First-principles data

According to r2SCAN+U, NiFe₃Sn₂(PO₄)₆ [R3] has a Sn 5p orbital occupancy per atom of 0.9, a centre of gravity of the occupied Sn 5p states with respect to the top of the valence band of -7.95 eV, a P 3p orbital occupancy per atom of 1.0, a centre of gravity of the occupied P 3p states with respect to the top of the valence band of -7.23 eV, an O 2p orbital occupancy per atom of 5.0 and a centre of gravity of the occupied O 2p states with respect to the top of the valence band of -5.08 eV. At the DFT (r2SCAN) level, Hf₂TiFe₂Pd₂As₄ [Pm] shows a Pd 4d orbital occupancy per atom of 9.2, a normalized first moment of the occupied Pd 4d projected density of states about EF of -3.82 eV, an As 4s orbital occupancy per atom of 1.6, a normalized first moment of the occupied As 4s projected density of states about EF of -12.12 eV, an As 4p orbital occupancy per atom of 3.8 and a normalized first moment of the occupied As 4p projected density of states about EF of -4.25 eV. At the DFT (r2SCAN) level, cobalt arsenic sulfide (CoAsS) [P2₁3] shows a Co 3d orbital occupancy per atom of 7.9, a centre of gravity of the occupied Co 3d states with respect to the top of the valence band of -1.41 eV, an As 4s orbital occupancy per atom of 1.7, a centre of gravity of the occupied As 4s states with respect to the top of the valence band of -10.48 eV, an As 4p orbital occupancy per atom of 3.3 and a centre of gravity of the occupied As 4p states with respect to the top of the valence band of -3.33 eV. At the DFT (r2SCAN) level, Zr2TeSe [P4mm] shows a Se 4p orbital occupancy per atom of 4.5 and a normalized first moment of the occupied Se 4p projected density of states about EF of -4.82 eV. At the r2SCAN+U level, AgCu₄F₈ [C2/m] shows an Ag 4d orbital occupancy per atom of 10, a normalized first moment of the occupied Ag 4d projected density of states about EF of -2.59 eV, a Cu 3d orbital occupancy per atom of 9.3, a normalized first moment of the occupied Cu 3d projected density of states about EF of -4.30 eV, a F 2p orbital occupancy per atom of 5.7 and a normalized first moment of the occupied F 2p projected density of states about EF of -5.92 eV. At the DFT (r2SCAN) level, Sc₂ZnS [Cmcm] shows a Sc 3d orbital occupancy per atom of 2.0, a normalized first moment of the occupied Sc 3d projected density of states about EF of -2.22 eV, a Zn 3d orbital occupancy per atom of 9.9, a normalized first moment of the occupied Zn 3d projected density of states about EF of -7.34 eV, a S 3p orbital occupancy per atom of 4.8 and a normalized first moment of the occupied S 3p projected density of states about EF of -5.32 eV. According to DFT (r2SCAN), HfPd₄Zn₂Sn [P4/mmm] has a Sn 5s orbital occupancy per atom of 1.4, a normalized first moment of the occupied Sn 5s projected density of states about EF of -8.57 eV, a Sn 5p orbital occupancy per atom of 3.1 and a normalized first moment of the occupied Sn 5p projected density of states about EF of -4.11 eV. At the DFT (r2SCAN) level, BaZnIrO₅ [C2/c] shows an O 2p orbital occupancy per atom of 5.0 and a centre of gravity of the occupied O 2p states with respect to the top of the valence band of -3.07 eV. At the r2SCAN+rVV10 level, C6H11AlCl2O [P-1] shows an O 2p orbital occupancy per atom of 4.8, a centre of gravity of the occupied O 2p states with respect to the top of the valence band of -3.91 eV, a Cl 3p orbital occupancy per atom of 5.5 and a centre of gravity of the occupied Cl 3p states with respect to the top of the valence band of -1.44 eV. At the r2SCAN+rVV10 level, HfBi₂ [I4/mcm] shows a Hf 5d orbital occupancy per atom of 3.2, a normalized first moment of the occupied Hf 5d projected density of states about EF of -2.22 eV, a Bi 6s orbital occupancy per atom of 1.7, a normalized first moment of the occupied Bi 6s projected density of states about EF of -11.21 eV, a Bi 6p orbital occupancy per atom of 3.3 and a normalized first moment of the occupied Bi 6p projected density of states about EF of -3.03 eV. At the r2SCAN+U level, rutile-type ferrous fluoride shows a Fe 3d orbital occupancy per atom of 6.1, a centre of gravity of the occupied Fe 3d states with respect to the top of the valence band of -3.24 eV, a F 2p orbital occupancy per atom of 5.7 and a centre of gravity of the occupied F 2p states with respect to the top of the valence band of -5.42 eV. According to r2SCAN+U, Na₂U₂O₅F₂ [I4/mmm] has a U 6d orbital occupancy per atom of 1.5, a centre of gravity of the occupied U 6d states with respect to the top of the valence band of -3.85 eV, a U 5f orbital occupancy per atom of 2.5, a centre of gravity of the occupied U 5f states with respect to the top of the valence band of -1.57 eV, an O 2p orbital occupancy per atom of 4.6 and a centre of gravity of the occupied O 2p states with respect to the top of the valence band of -2.73 eV.